Calculated properties

We ran DFT (r2SCAN) on Ba12CuO28Ru3 (P1) and found that its formation enthalpy is -1.89 eV/atom. When AlFe2Ti (P4/mmm) is calculated with MACE-MPA-0 (machine-learned potential), the formation enthalpy is -0.38 eV/atom. When CsCl-type SnTe is calculated with DFT (r2SCAN), the formation enthalpy is 0.05 eV/atom. Experimentally, SnTe (Fm-3m) has a formation enthalpy of -14.5 kcal/mol (298 K). When SrCaMgPBi (Cmc21) is calculated with DFT (r2SCAN), the formation enthalpy is -1.09 eV/atom. When La2Ni2GeP (P-6m2) is calculated with hybrid DFT (HSE06), the formation enthalpy is -1.03 eV/atom. We ran RPA@r2SCAN on CO2 (P42/mnm) and found that its formation enthalpy is -1.38 eV/atom. We ran DFT (r2SCAN) on Y4PtS2 (Cmcm) and found that its formation enthalpy is -1.72 eV/atom. We ran DFT (r2SCAN) on ScMgCu10 (Pmmm) and found that its formation enthalpy is -0.07 eV/atom. When KNdO2 (R-3m) is calculated with DFT (PBEsol), the formation enthalpy is -2.69 eV/atom. We ran SevenNet-0 (machine-learned potential) on Cu2SiS3 (Cmc21) and found that its formation enthalpy is -0.44 eV/atom. When RbCuMnTe2 (I-4m2) is calculated with r2SCAN+rVV10, the formation enthalpy is -0.73 eV/atom. We ran r2SCAN+rVV10 on Ga2InTe3 (C2/m) and found that its formation enthalpy is -0.41 eV/atom. We ran DFT (r2SCAN) on TiPd4Zn3 (I4/mmm) and found that its formation enthalpy is -0.61 eV/atom. When C15H12Cl2N2O2 (P-1) is calculated with r2SCAN+rVV10, the formation enthalpy is -0.11 eV/atom. We ran r2SCAN+rVV10 on MoSe4Ta2Te2 (P3m1) and found that its formation enthalpy is -0.71 eV/atom. When S3Sn2 (C2/m) is calculated with rVV10, the formation enthalpy is -0.48 eV/atom. When S3Sn2 (Pnma) is measured, the formation enthalpy is -63 kcal/mol (298 K). When C3ScTa2 (P-3m1) is calculated with DFT (r2SCAN), the formation enthalpy is -0.80 eV/atom. When C12H14BiBr5N2 (P21/c) is calculated with r2SCAN+rVV10, the formation enthalpy is -0.20 eV/atom. When HfNScSn (P63mc) is calculated with optB88-vdW (remark: doubtful: it includes the strain energy of another functional's geometry), the formation enthalpy is -1.31 eV/atom. When CaMnHf2Se6 (P-1) is calculated with DFT (r2SCAN), the formation enthalpy is -1.46 eV/atom. We ran DFT (r2SCAN) on Ag5Au5Rb2 (Pmmm) and found that its formation enthalpy is -0.14 eV/atom. When Rb2Se3Ti (P-1) is calculated with r2SCAN+rVV10, the formation enthalpy is -1.45 eV/atom. We ran OFR2 on SrGa2P2 (R-3m) and found that its formation enthalpy is -0.73 eV/atom. When Bi2IrO5 (C2/c) is calculated with r2SCAN+rVV10, the formation enthalpy is -1.14 eV/atom. When CdHgSe2 (P3m1) is calculated with DFT-LDA, the formation enthalpy is -0.34 eV/atom. We ran r2SCAN+rVV10 on ClCs3I2 (P-3m1) and found that its formation enthalpy is -1.93 eV/atom. When MoFe4Ni15 (P4/mmm) is calculated with DFT (r2SCAN), the formation enthalpy is -0.09 eV/atom. When Cl5O2U2 (Cmmm) is calculated with DFT (r2SCAN), the formation enthalpy is -2.54 eV/atom. In experiments on Cl5O2U2 (phase not stated), the formation enthalpy is -2197.4 kJ/mol (single crystal, 298 K). When Au4BaCaMg2Sn2 (C222) is calculated with PBEsol+D3(BJ) (remark: doubtful: it includes the strain energy of another functional's geometry), the formation enthalpy is -0.60 eV/atom. We ran revTPSS on Ni and found that its formation enthalpy is 0.00 eV/atom. We ran SevenNet-l3i5 (machine-learned potential) on BaPdSi2Sn (I4mm) and found that its formation enthalpy is -0.50 eV/atom. When Li2N5TaZr2 (C2) is calculated with DFT (r2SCAN), the formation enthalpy is -1.52 eV/atom.